Simulation summary

compound, space group, method, result
zinc-blende ZnSe, F-43m, mBEEF, unit cell volume 187.9 Å³; number of formula units Z 4
Ho3Pt4Si4, Immm, GGA-PBE, unit cell volume 389.8 Å³; number of formula units Z 2; volume per atom 17.72 Å³
In2Al2PAs3, P3m1, PET-MAD-S 1.6 (machine-learned potential), unit cell volume 199.4 Å³; number of formula units Z 1; volume per atom 24.93 Å³
La₇PmBi₇IO₃₂, P2, r²SCAN, unit cell volume (Z = 1) 709.0 Å³
ScAl₂F₉, P3̄m1, SevenNet-l3i5 (machine-learned potential), unit cell volume (12 atoms) 162.8 Å³; volume per atom 13.57 Å³
Cu₃Zn₅O₈, Amm2, LDA, unit cell volume 357.1 Å³; number of atoms in the cell 32
cubic boron nitride, -, PET-MAD-S 1.6 (machine-learned potential), unit cell volume (Z = 4) 46.85 Å³
ScGaN₂, C2/m, LDA, unit cell volume (24 atoms) 242.3 Å³
Hf₂GaSb₃, P4̄m2, PET-OMAD-S (machine-learned potential), unit cell volume (Z = 1) 129.4 Å³
Nd₄Zr₃O₁₂, P1̄, r²SCAN, unit cell volume 274.2 Å³; number of formula units Z 1
BaSrSeTe, R3m, GGA-PBEsol, unit cell volume (hexagonal axes) 426.6 Å³; number of formula units Z 3; volume per atom 35.55 Å³
LaMnCoP₂, I4̄m2, GGA-PBEsol, unit cell volume 154.4 Å³; number of atoms in the cell 10
Mn5Fe3, I4/mmm, MEAM (force field), unit cell volume 194.9 Å³; number of formula units Z 2
Sc2TiPd9, P4/mmm, r²SCAN, unit cell volume (Z = 1) 184.3 Å³
wolframite-type scandium tantalate, P2/c, SevenNet-l3i5+D3(BJ) (machine-learned potential), unit cell volume (Z = 2) 141.3 Å³
Cu4InAl, C2/m, HSE, unit cell volume 167.2 Å³; number of formula units Z 2
Ba₂Co₃N₂, Cmce, r²SCAN, unit cell volume (Z = 4) 549.4 Å³; volume per atom 19.62 Å³
RbKNaP, P6₃mc, MS-PBEl, unit cell volume (8 atoms) 272.4 Å³
IrCoCuAl, F-43m, HSE, unit cell volume 206.8 Å³; number of formula units Z 4
rocksalt yttrium bismuthide, -, MACE-MPA-0 (machine-learned potential), unit cell volume 256.0 Å³; number of atoms in the cell 8
Hf4CN3, I4/mmm, r²SCAN, unit cell volume 189.1 Å³; number of formula units Z 2
VRhZn, P4/nmm, r2SCAN+D3(BJ)-ATM, unit cell volume 79.66 Å³; number of formula units Z 2
Na₃BiO₄, Cmmm, GGA-PBEsol, unit cell volume (Z = 2) 209.1 Å³
ilmenite zinc metastannate, -, r2SCAN+rVV10, "unit cell volume (hexagonal axes, 30 atoms) 338.8 Å³"
InGa₂As₃, Cm, PET-MAD-S 1.6+D3(BJ) (machine-learned potential), unit cell volume (24 atoms) 583.3 Å³; volume per atom 24.30 Å³
Cs₁₀Si₄Te₃, R3m, r²SCAN, unit cell volume (hexagonal axes) 2468 Å³; number of atoms in the cell 51
Cu₃AuSb₈, C2/m, r2SCAN+SOC, unit cell volume (Z = 2) 574.4 Å³; volume per atom 23.93 Å³
Ga₆As₃PSb₂, P1, GGA-PBEsol, unit cell volume (12 atoms) 288.1 Å³
NbMoW₁₀, P1̄, HISS, unit cell volume 190.0 Å³; number of formula units Z 1; volume per atom 15.83 Å³
RbYCdN2, Pm, PET-MAD-S 1.6 (machine-learned potential), unit cell volume (Z = 2) 246.2 Å³
NbSiC2, Cm, MACE-MPA-0 (machine-learned potential), unit cell volume 291.5 Å³; number of atoms in the cell 24; volume per atom 12.15 Å³
NaBaCoH₆, P4/nmm, r²SCAN, unit cell volume (18 atoms) 215.8 Å³; volume per atom 11.99 Å³